Computed values

[r²SCAN + spin-orbit coupling] HfGaF5 in C2/c: valence spin splitting = 0.00 meV, valence spin splitting coefficient α = 0.00 eV Å, conduction split off energy = 0.22 eV, conduction spin splitting = 0.00 meV, conduction spin splitting coefficient α = 0.00 eV Å
[DFT (r2SCAN)] GaCuIr in P-6m2: states at the Fermi level per eV per atom of its element (Ir 5d) = 0.54, states at the Fermi level per eV per atom of its element (Cu 3d) = 0.096, states at the Fermi level per eV per atom of its element (Ga 4s) = 0.028, states at the Fermi level per eV per atom of its element (Ga 4p) = 0.17
[vdW-DF2] (100) AlCuPd2 surface in I4/mmm, film 10.0 angstroms in thickness: density of states within about 0.2 eV of the Fermi level = 0.374 states/eV per atom
[DFT (r2SCAN)] Ga3Pd12W in P4/mmm: interband ε2 (3 eV) = 18, interband ε2 (5 eV) = 6.3